DFT results

With PBEsol+DMFT, we obtain for trigonal Mo2 Nb1 Se4 Te2 (space group #156) a γ of 9.693 mJ/(mol K²).
With DFT-r2SCAN, we obtain for tetragonal Ru2 Si2 Y1 (space group #139) a vibrational entropy at 50 K of 8.0 J/(mol K), a vibrational entropy at 100 K of 35.0 J/(mol K), a vibrational entropy at 200 K of 88.5 J/(mol K), a vibrational entropy at 298 K of 129.5 J/(mol K), a vibrational entropy at 600 K of 211.0 J/(mol K) and a vibrational entropy at 1000 K of 273.5 J/(mol K).
With DFT-r2SCAN, we obtain for hexagonal Ge3 La1 W1 (space group #194) an E above hull of 61 meV per atom, a cohesive energy of the solid of 5.10 eV atom⁻¹, a D(EF) of 0.26 per eV per atom, a band value of the electronic specific heat coefficient of 3.05 mJ/(mol K²), a density ρ of 9.06 g/cc and a formation energy with SOC of -0.389 eV atom⁻¹.
With r²SCAN+rVV10, we obtain for amorphous Ge36Te64 (remark: a learned potential made the glass) a lattice vibrational entropy at 300 K of 5.63 k_B per atom and an energy of zero-point motion of 20.3 meV per atom.
With PET-OMAD-S (machine-learned potential), we obtain for orthorhombic Al2 Ga1 P2 Sb1 (space group #44) a min. optical phonon freq. at Γ (imag. as negative) of 70.41 cm-1, a linear CTE α_avg (300 K) of 2.308 ppm/°C, an overall Grueneisen parameter (T = 300 K) of 0.302, a Cp(300 K) of 131.64 J/(mol K) and a S_298.15 of 166.98 J/(mol K).
Calculations on tetragonal Cd1 Nb2 Ti1 (space group #131) with PBEsol+DMFT yield a γ of 16.908 mJ/(mol K²).
Calculations on GdMn12 (space group Imm2) with DFT-r2SCAN yield an E above hull of 19 meV per atom, a cohesive energy of the solid of 3.30 eV atom⁻¹, a D(EF) of 0.42 per eV per atom, a band value of the electronic specific heat coefficient of 12.7 mJ/(mol K²) and a density ρ of 6.49 g/cc.
With DFT-r2SCAN, we obtain for Mo3Mn8Ru (space group P3m1) an E above hull of 143 meV per atom, a cohesive energy of the solid of 3.99 eV atom⁻¹, a D(EF) of 0.87 per eV per atom, a band value of the electronic specific heat coefficient of 24.6 mJ/(mol K²) and a density ρ of 8.68 g/cc.